formula; symmetry; theory; result
hexagonal Ba₃Co(CN)₃; P6₃/m, hexagonal; DFT (r2SCAN); "Vzz(Ba) 11.6 ×10²¹ V/m²; asymmetry parameter of the electric field gradient at Ba 0.38; magnitude of CQ(Ba) 66.2 MHz; highest pure quadrupole resonance frequency of barium 33.9 MHz; Vzz(Co) 1.50 ×10²¹ V/m²; asymmetry parameter of the electric field gradient at Co 0.00"
NaDySe2; R-3m; r2SCAN+rVV10; "Vzz(Na) -0.095 ×10²¹ V/m²; asymmetry parameter of the electric field gradient at Na 0.00; magnitude of CQ(Na) 0.240 MHz; highest pure quadrupole resonance frequency of sodium 0.120 MHz; Vzz(Se) -0.01 ×10²¹ V/m²; asymmetry parameter of the electric field gradient at Se 0.00"
NiSnTaO6; P42nm; r2SCAN+U; "Vzz(Ni) -9.94 ×10²¹ V/m²; asymmetry parameter of the electric field gradient at Ni 0.01; magnitude of CQ(Ni) 38.9 MHz; highest pure quadrupole resonance frequency of nickel 19.5 MHz; Vzz(Sn) -6.32 ×10²¹ V/m²; asymmetry parameter of the electric field gradient at Sn 0.35"
monoclinic Cs₂B₂S₇; C2/c, monoclinic; r2SCAN+rVV10; "Vzz(Cs) 3.98 ×10²¹ V/m²; asymmetry parameter of the electric field gradient at Cs 0.49; magnitude of CQ(Cs) 0.330 MHz; highest pure quadrupole resonance frequency of cesium 0.069 MHz; Vzz(B) -0.22 ×10²¹ V/m²; asymmetry parameter of the electric field gradient at B 0.95"
monoclinic intermetallic Ca₃AgGa₃; C2/m, monoclinic; DFT (r2SCAN); "Vzz(Ag) 5.37 ×10²¹ V/m²; asymmetry parameter of the electric field gradient at Ag 0.14"
orthorhombic intermetallic PdPtZn₆; Fmmm, orthorhombic; DFT (r2SCAN); "Vzz(Pd) -5.56 ×10²¹ V/m²; asymmetry parameter of the electric field gradient at Pd 0.24; magnitude of CQ(Pd) 88.7 MHz; highest pure quadrupole resonance frequency of palladium 26.3 MHz"
MgRh6Zn5; Immm; DFT (r2SCAN); "Vzz(Mg) 0.05 ×10²¹ V/m²; asymmetry parameter of the electric field gradient at Mg 0.84; magnitude of CQ(Mg) 0.251 MHz; highest pure quadrupole resonance frequency of magnesium 0.068 MHz"
trigonal rubidium sodium zinc hydride (Rb₃NaZn₂H₈); P3̄m1, trigonal; DFT (r2SCAN); "Vzz(Na) -0.103 ×10²¹ V/m²; asymmetry parameter of the electric field gradient at Na 0.00; magnitude of CQ(Na) 0.259 MHz; highest pure quadrupole resonance frequency of sodium 0.129 MHz; Vzz(Zn) -3.58 ×10²¹ V/m²; asymmetry parameter of the electric field gradient at Zn 0.00"
orthorhombic silver manganese tin selenide (AgMnSnSe₄); Imma, orthorhombic; DFT (r2SCAN); "Vzz(Ag) -3.10 ×10²¹ V/m²; asymmetry parameter of the electric field gradient at Ag 0.48; Vzz(Mn) 0.70 ×10²¹ V/m²; asymmetry parameter of the electric field gradient at Mn 0.85; magnitude of CQ(Mn) 5.58 MHz; highest pure quadrupole resonance frequency of manganese 1.51 MHz"
monoclinic yttrium bismuth selenide (Y₃BiSe₆); P2₁/m, monoclinic; r2SCAN+rVV10; "Vzz(Bi) -11.6 ×10²¹ V/m²; asymmetry parameter of the electric field gradient at Bi 0.20; magnitude of CQ(Bi) 119 MHz; highest pure quadrupole resonance frequency of bismuth 19.7 MHz"
Sc7Au3N2; Cmmm; DFT (r2SCAN); "Vzz(N) -0.80 ×10²¹ V/m²; asymmetry parameter of the electric field gradient at N 0.02; magnitude of CQ(N) 0.394 MHz; highest pure quadrupole resonance frequency of nitrogen 0.298 MHz"
hexagonal BaHfSi₃O₉; P6̄c2, hexagonal; DFT (r2SCAN); "Vzz(Ba) 14.0 ×10²¹ V/m²; asymmetry parameter of the electric field gradient at Ba 0.00; magnitude of CQ(Ba) 79.9 MHz; highest pure quadrupole resonance frequency of barium 39.9 MHz; Vzz(Hf) 0.044 ×10²¹ V/m²; asymmetry parameter of the electric field gradient at Hf 0.00"